| crystal | space group | system | method | result |
|---|---|---|---|---|
| Mo2Co21B6 | Fm-3m | - | r²SCAN | plasma frequency ω_p 2.42 eV; Fermi velocity v_F (rms) 1.68 ×10⁵ m/s; electrical resistivity times electron MFP 18.2 ×10⁻¹⁶ Ω m²; current spin polarisation P 49 % |
| YGeO3 | Cc | - | r²SCAN | ρ 4.92 g cm⁻³; E_hull (compound itself excluded from the hull) 136 meV/atom; energy of cohesion 6.01 eV per atom |
| NbCoIrZn | F-43m | (111) surface, ending in Zn over Ir and, on the other side, ending in Co over Nb | r²SCAN | mean specific surface energy 2.51 J/m2; mean tensile surface stress averaged over in-plane directions 0.3 N/m |
| AlPoBr | P2_1/c | calculated at 600 K | r2SCAN+rVV10 | cutoff frequency for 50% of the phonon heat transport in 100 nm grains 27 cm-1; cutoff frequency for 90% of the phonon heat transport in 100 nm grains 259 cm-1 |
| CsCl-type RhIn | Pm-3m | -3% equibiaxial strain in (001), other strain components zero | r²SCAN | lowest zone-center optical phonon frequency (negative if imaginary) 201.1 cm-1 |
| CsC2N5 | C2/c | - | r2SCAN shifted to the HSE06 gap | long-wavelength index of refraction 1.69; optical dielectric constant 2.85; n at 589 nm 1.72; Δn(λ → ∞) 0.435; birefringence at 589 nm 0.475; reciprocal dispersive power 33 |
| Rb3LiU3Se8 | R-3m | - | r2SCAN+rVV10 | volume per atom 32.0 Å3/atom |
| NaAg2SbS4 | I-42m | - | r2SCAN+rVV10 shifted to the HSE06 gap | long-wavelength index of refraction 2.43; optical dielectric constant 5.91; n at 589 nm 2.81; Δn(λ → ∞) 0.004; birefringence at 589 nm 0.003; direct optical absorption onset E_onset at 1 μm⁻¹ 1.91 eV |